* Y₂MgZn₄Al₃ (P-4m2, tetragonal): r2SCAN reflectance (450 nm) 52 %, reflectance (550 nm) 57 %, reflectance (633 nm) 58 %, reflectance (650 nm) 57 %
* Ir₂ZrAl (P4/mmm, tetragonal): r2SCAN reflectance (450 nm) 48 %, reflectance (550 nm) 45 %, reflectance (633 nm) 43 %, reflectance (650 nm) 43 %
* YRu2Zn2C (P4/mmm): r2SCAN reflectance (450 nm) 46 %, reflectance (550 nm) 52 %, reflectance (633 nm) 50 %, reflectance (650 nm) 50 %
* B19 AuCd: r2SCAN reflectance (450 nm) 82 %, reflectance (550 nm) 82 %, reflectance (633 nm) 79 %, reflectance (650 nm) 78 %
* YAuGa5 (P4/mmm): r2SCAN reflectance (450 nm) 66 %, reflectance (550 nm) 67 %, reflectance (633 nm) 63 %, reflectance (650 nm) 62 %
* AgAu₅Zn₂ (Immm, orthorhombic): r2SCAN reflectance (450 nm) 59 %, reflectance (550 nm) 74 %, reflectance (633 nm) 78 %, reflectance (650 nm) 77 %
* MoGaAl₄ (P6₃22, hexagonal): r2SCAN reflectance (450 nm) 57 %, reflectance (550 nm) 60 %, reflectance (633 nm) 56 %, reflectance (650 nm) 55 %
* Pd₂InBi (Pbcm, orthorhombic): r2SCAN reflectance (450 nm) 58 %, reflectance (550 nm) 64 %, reflectance (633 nm) 68 %, reflectance (650 nm) 69 %
* La₃Cu₄Sb₄O₂ (I4/mmm, tetragonal): r2SCAN reflectance (450 nm) 46 %, reflectance (550 nm) 47 %, reflectance (633 nm) 50 %, reflectance (650 nm) 49 %
* ordered ScHf₀.₅Zr₀.₅ (R3m, rhombohedral): r2SCAN reflectance (450 nm) 50 %, reflectance (550 nm) 53 %, reflectance (633 nm) 57 %, reflectance (650 nm) 58 %
* Pd₈In₂S (Immm, orthorhombic): r2SCAN reflectance (450 nm) 53 %, reflectance (550 nm) 54 %, reflectance (633 nm) 59 %, reflectance (650 nm) 59 %
* Ti6AuC4 (Cmcm): r2SCAN reflectance (450 nm) 47 %, reflectance (550 nm) 45 %, reflectance (633 nm) 45 %, reflectance (650 nm) 46 %
* Ru₂NbAl (P4/mmm, tetragonal): r2SCAN reflectance (450 nm) 54 %, reflectance (550 nm) 56 %, reflectance (633 nm) 55 %, reflectance (650 nm) 55 %
* Ba₂Pd₄InGe₃ (P-4m2, tetragonal): r2SCAN reflectance (450 nm) 40 %, reflectance (550 nm) 66 %, reflectance (633 nm) 66 %, reflectance (650 nm) 66 %
* Ni2Al (Pnma): r2SCAN reflectance (450 nm) 49 %, reflectance (550 nm) 57 %, reflectance (633 nm) 61 %, reflectance (650 nm) 62 %
* Ni₂ZrAl (Fm-3m, cubic): r2SCAN reflectance (450 nm) 45 %, reflectance (550 nm) 46 %, reflectance (633 nm) 41 %, reflectance (650 nm) 38 %
* Ca₃Mg₂Ag₆ (Im-3m, cubic): r2SCAN reflectance (450 nm) 72 %, reflectance (550 nm) 74 %, reflectance (633 nm) 80 %, reflectance (650 nm) 81 %
* ordered Ta₀.₅Nb₀.₅W₀.₅Mo₁.₅ (P2₁/m, monoclinic): r2SCAN reflectance (450 nm) 58 %, reflectance (550 nm) 57 %, reflectance (633 nm) 60 %, reflectance (650 nm) 61 %
* Ca₂GeN₂ (Cmce, orthorhombic): r2SCAN reflectance (450 nm) 22 %, reflectance (550 nm) 19 %, reflectance (633 nm) 19 %, reflectance (650 nm) 19 %
* Ca₃Ni₃Al (Cmcm, orthorhombic): r2SCAN reflectance (450 nm) 53 %, reflectance (550 nm) 52 %, reflectance (633 nm) 55 %, reflectance (650 nm) 56 %
* SrAu2Zn2In (P-3m1): r2SCAN reflectance (450 nm) 64 %, reflectance (550 nm) 72 %, reflectance (633 nm) 68 %, reflectance (650 nm) 68 %
* PtIn₇GeO₈ (F-43m, cubic): r2SCAN reflectance (450 nm) 27 %, reflectance (550 nm) 28 %, reflectance (633 nm) 32 %, reflectance (650 nm) 31 %
* TaNi₂Rh (Amm2, orthorhombic): r2SCAN reflectance (450 nm) 60 %, reflectance (550 nm) 61 %, reflectance (633 nm) 60 %, reflectance (650 nm) 61 %
* YNiRuGe₂ (I-4m2, tetragonal): r2SCAN reflectance (450 nm) 43 %, reflectance (550 nm) 41 %, reflectance (633 nm) 52 %, reflectance (650 nm) 55 %